Simulation summary

ZnMgSiGeP₄ (space group I4̄) / SCAN+rVV10 / cell volume (16 atoms): 323.0 Å³ / volume per atom: 20.18 Å³
Bi5V3O15 (space group P1) / r2SCAN+U / cell volume: 325.7 Å³ / number of formula units Z: 1
LaGa(BO3)2 (space group R-3) / r2SCAN meta-GGA / cell volume (hexagonal axes, 30 atoms): 329.4 Å³
zincblende GaP (space group F4̄3m) / MACE-MPA-0 (machine-learned potential) / cell volume: 167.1 Å³ / number of formula units Z: 4 / volume per atom: 20.88 Å³
HgTe (space group F-43m) / DFT (PBE) / cell volume: 293.9 Å³ / number of atoms in the cell: 8
Cu2NiIn (space group F-43m) / r2SCAN meta-GGA / cell volume: 213.7 Å³ / number of atoms in the cell: 16
Ba2HfOS3 (space group Cmcm) / r2SCAN meta-GGA / cell volume (28 atoms): 679.0 Å³ / volume per atom: 24.25 Å³
Mg3CdO4 (space group C2/m) / DFT (PBE) / cell volume (16 atoms): 170.9 Å³
iron beryllium silicide Fe₂BeSi₃ (space group P3̄m1) / r2SCAN meta-GGA / cell volume: 60.78 Å³ / number of formula units Z: 1
intermetallic CoSn₂ (space group I4/mcm) / r2SCAN meta-GGA / cell volume (Z = 4): 217.8 Å³
indium gallium selenide InGaSe₃ (space group R32) / MACE-MPA-0 (machine-learned potential) / cell volume (hexagonal axes, 30 atoms): 729.6 Å³ / volume per atom: 24.32 Å³
In₂Cu₂Se₃S (space group C2) / r2SCAN meta-GGA / cell volume: 378.9 Å³ / number of formula units Z: 2
neodymium cobalt boride NdCo₂B₂ (space group I4/mmm) / r2SCAN meta-GGA / cell volume: 126.4 Å³ / number of formula units Z: 2
GaB3PSb2As (space group Pm) / DFT-LDA / cell volume (Z = 1): 134.0 Å³ / volume per atom: 16.75 Å³
Na₂GeS₃ (space group P2₁/c) / r2SCAN meta-GGA / cell volume: 562.8 Å³ / number of atoms in the cell: 24 / volume per atom: 23.45 Å³
magnesium tin nitride MgSnN₂ (space group I4̄2d) / r2SCAN meta-GGA / cell volume: 223.1 Å³ / number of atoms in the cell: 16